First-principles data

intermetallic Ti$_4$Mo$_3$ in I4/mmm, tetragonal / WC / DOS near E$_F$ (about ±0.2 eV): 1.477 states/eV per atom
intermetallic TaPd$_2$In in P4/mmm, tetragonal / AM05 / DOS near E$_F$ (about ±0.2 eV): 0.771 states/eV per atom / average Fermi velocity: 3.358 10⁵ m/s
cadmium zinc lead antimonide CdZnPb$_2$Sb$_4$ in I$\bar{4}$, tetragonal / HSE06 hybrid DFT / DOS near E$_F$ (about ±0.2 eV): 0.033 states/eV per atom
MgTiCuZn in F-43m / AM05 / DOS near E$_F$ (about ±0.2 eV): 0.535 states/eV per atom / average Fermi velocity: 4.113 10⁵ m/s
intermetallic CoPt$_3$Al$_4$ in R3, rhombohedral / DFT-LDA / DOS near E$_F$ (about ±0.2 eV): 0.605 states/eV per atom
intermetallic MgPt$_2$Zn$_3$ in P6/mmm, hexagonal / DFT (PBEsol) / DOS near E$_F$ (about ±0.2 eV): 0.321 states/eV per atom / G$_{Hill}$: 42.78 GPa / Young's modulus (Voigt–Reuss–Hill average): 115.8 GPa / elastic stiffness constant C$_{11}$: 159.3 GPa / elastic stiffness constant C$_{12}$: 110.6 GPa / elastic stiffness constant C$_{13}$: 94.33 GPa
intermetallic VIr$_3$ in Pm$\bar{3}$m, cubic / HSE06 hybrid DFT / DOS near E$_F$ (about ±0.2 eV): 0.291 states/eV per atom / average Fermi velocity: 8.026 10⁵ m/s
intermetallic Ti$_4$NbGa$_3$ in I4/mmm, tetragonal / HSE06 hybrid DFT / DOS near E$_F$ (about ±0.2 eV): 0.300 states/eV per atom
Ti2Nb3Cu5 in P4/mmm / r2SCAN+rVV10 / DOS near E$_F$ (about ±0.2 eV): 0.925 states/eV per atom
Rb2CuMnCl6 in P-3m1 / PBEsol+SOC / DOS near E$_F$ (about ±0.2 eV): 0.475 states/eV per atom / max. atomic spin moment m$_s$: 4.121 μB / maximum absolute local orbital moment: 0.047 μB
W$_2$VSi$_2$C$_5$ in P3m1, trigonal / r2SCAN+SOC / DOS near E$_F$ (about ±0.2 eV): 0.310 states/eV per atom
intermetallic PtGaAl$_4$(110) slab in I4$_1$/amd, tetragonal, slab thickness = 8.4 Å / r2SCAN+SOC (remark: doubtful) / DOS near E$_F$ (about ±0.2 eV): 0.374 states/eV per atom
intermetallic Pt$_7$Ga in Fm$\bar{3}$m, cubic / DFT-LDA (remark: doubtful) / DOS near E$_F$ (about ±0.2 eV): 1.189 states/eV per atom
Ti6CBi2 in I4/mmm, (101) surface, 4.8 Å film / SOGGA / DOS near E$_F$ (about ±0.2 eV): 1.237 states/eV per atom
intermetallic YRu$_2$Cd$_3$ in P6/mmm, hexagonal, at 10 GPa / HISS / DOS near E$_F$ (about ±0.2 eV): 0.668 states/eV per atom
hafnium tantalum tungsten carbide HfTa$_2$WC$_4$ in Pmm2, orthorhombic / r2SCAN-L / DOS near E$_F$ (about ±0.2 eV): 0.312 states/eV per atom
molybdenum monoarsenide in P$\bar{6}$m2, hexagonal, -2% strain applied along the [0001] axis / HSE06 hybrid DFT / DOS near E$_F$ (about ±0.2 eV): 0.354 states/eV per atom / average Fermi velocity: 6.588 10⁵ m/s
SnCSi in P$\bar{3}$m1, trigonal / r2SCAN+SOC / DOS near E$_F$ (about ±0.2 eV): 0.070 states/eV per atom
indium tin antimonide InSnSb in P6$_3$mc, hexagonal, +2.4% strain along the [0001] axis, no transverse cell relaxation / r2SCAN meta-GGA / DOS near E$_F$ (about ±0.2 eV): 0.382 states/eV per atom / strain energy: 3.023 meV/atom / σ (uniaxial, tension positive): 1.219 GPa
intermetallic Nb$_2$IrPd, thin (110)-oriented layer, thickness ~8 Å, V replacing the outermost Nb atoms / vdW-DF2 / DOS near E$_F$ (about ±0.2 eV): 0.996 states/eV per atom
intermetallic NiSn$_2$ in Fm$\bar{3}$m, cubic / r2SCAN meta-GGA / DOS near E$_F$ (about ±0.2 eV): 0.371 states/eV per atom / average Fermi velocity: 8.619 10⁵ m/s / Drude plasma energy ħω_p averaged over directions: 6.270 eV / bulk resistivity × MFP, directional mean: 11.93 10⁻¹⁶ Ω m²
calcium iridate in P6$_3$22, hexagonal, at 2 GPa / HSE06 hybrid DFT / DOS near E$_F$ (about ±0.2 eV): 0.376 states/eV per atom
TaPtS$_2$Se$_2$ in Pm, monoclinic / OFR2 / DOS near E$_F$ (about ±0.2 eV): 0.530 states/eV per atom
iron(II) sulfide in P4/nmm, tetragonal / r2SCAN meta-GGA / DOS near E$_F$ (about ±0.2 eV): 0.449 states/eV per atom / average Fermi velocity: 3.546 10⁵ m/s
intermetallic Mg$_5$Zn in Amm2, orthorhombic, +1% (100) biaxial strain / HSE06 hybrid DFT / DOS near E$_F$ (about ±0.2 eV): 0.323 states/eV per atom / strain energy: 1.242 meV/atom / half-trace of the in-plane stress tensor (compression negative): 0.879 GPa
HfTi2Al4 in I4/mmm, (101) surface, 12.4 Å film / HSE06 hybrid DFT / DOS near E$_F$ (about ±0.2 eV): 0.559 states/eV per atom
Ba2IrPtSe6 in Fm-3m / DFT-LDA / DOS near E$_F$ (about ±0.2 eV): 1.126 states/eV per atom
Hf$_2$VS$_3$Te$_3$ in P3m1, trigonal, in the unit cell of Hf$_2$NbS$_3$Te$_3$ / rVV10+SOC / DOS near E$_F$ (about ±0.2 eV): 0.480 states/eV per atom / max. atomic spin moment m$_s$: 1.437 μB / maximum absolute local orbital moment: 0.029 μB
TaTi2Se6 in C2/m, -2.4% biaxial strain in the (001) plane / optB88-vdW / DOS near E$_F$ (about ±0.2 eV): 0.440 states/eV per atom
yttrium disilicide in P6/mmm, hexagonal, +3.6% strain applied along the [1$\bar{1}$00] axis / HISS / DOS near E$_F$ (about ±0.2 eV): 0.442 states/eV per atom / average Fermi velocity: 7.821 10⁵ m/s / σ (uniaxial, tension positive): -4.720 GPa
intermetallic Ti$_5$Mo$_4$Ru in P4/mmm, tetragonal / SOGGA / DOS near E$_F$ (about ±0.2 eV): 1.247 states/eV per atom
Co4Pt3Ni3 in P3m1 / DFT (PBEsol) / DOS near E$_F$ (about ±0.2 eV): 1.132 states/eV per atom / spin polarisation near the Fermi level: -66.12 % / max. atomic spin moment m$_s$: 1.897 μB